Simulation summary

[r2SCAN] cubic Ce₄O₃N in Pm3̄m: distance to the convex hull = 10 meV atom⁻¹, atomization energy per atom = 6.41 eV per atom, DOS at the Fermi level = 0.55 per eV per atom, bare electronic specific heat coefficient γ = 10.40 mJ/(mol K²), volumetric mass density = 8.10 g/cm³